We ran DFT (PBEsol) on wurtzite InN and found that its unit cell volume (4 atoms) is 62.11 Å³.